Simulation summary

With r2SCAN, with independent particles, we obtain for Fe<sub>3</sub>AlC [R-3m, no. 166] a k<sub>film</sub>(248 nm) of 2.22 and a n<sub>film</sub>(248 nm) of 2.25.